Hf$_2$MnCu (Fm-3m, #225) / DFT-r2SCAN / real part of the dielectric function at 633 nm -2.0 / dielectric loss factor ε″ at 633 nm wavelength 23
Ag2Al2Te3Se (C2), F on Te's site, site 2a at 0 0.71 0, in the growth that favours it most / r2SCAN+rVV10 with HSE06 band edges / formation energy ΔE$_f$ with the Fermi level at the center of the bandgap 2.31 eV
NiAs-type niobium(II) sulfide, +1.5% biaxial strain in the (10-10) plane / DFT-PBEsol / frequency of the lowest Γ-point optical mode (negative values denote imaginary frequencies) 139.5 1/cm
Y$_3$RuZn$_2$ (P4/mmm, #123) / PBEsol+DMFT / largest screened d-shell local moment in the paramagnetic phase 0.077 Bohr magnetons / maximum equal-time d-shell moment 1.448 Bohr magnetons / quasi-particle mass in units of the bare band mass 1.024
Ni$_2$RhPt (P4/mmm, #123) / DFT-r2SCAN / net magnetization 0.78 μB per atom
TiTa$_2$W$_2$Mo$_4$ (C2/m, #12) / DFT-r2SCAN / density of states at the Fermi energy including spin-orbit interaction 0.51 per eV per atom
beta-HgS (F-43m) / r2SCAN+rVV10 / imaginary part of the dielectric constant due to interband transitions at 3 eV 7.1 / imaginary part of the dielectric constant due to interband transitions at 5 eV 4.1
In$_4$NPAs$_2$ (I-4, #82) / PET-OMAD-S+D3(BJ) (machine-learned potential) / mean atomic volume 23.1 A^3/atom
fresnoite-type barium titanium germanate (P4bm, #100) / DFT-r2SCAN / electron Fröhlich coupling constant 7.91 / hole Fröhlich coupling constant 10.1 / average longitudinal optical (LO) phonon energy 34 meV
Fe$_4$Ge$_3$ (P-4m2, #115) / DFT-r2SCAN / mass per unit volume 7.21 g/cm^3 / energy above the lowest-energy combination of other phases 69 meV atom⁻¹ / E$_{coh}$ 4.32 eV per atom / density of states at the Fermi level 0.34 per eV per atom
V$_2$WP$_3$ (Pmc2$_1$, #26) / DFT-r2SCAN / mean atoms-in-molecules (AIM) charge on V 1.10 e / mean atoms-in-molecules (AIM) charge on W 0.91 e / mean atoms-in-molecules (AIM) charge on P -1.03 e
stannite-type Cu$_2$CdSiTe$_4$ / an optimally tuned hybrid (PBE-based, with a spin-orbit correction) / calculated band gap indirectness (E$_{dir}$ − E$_g$) from the optimally tuned hybrid 0.05 eV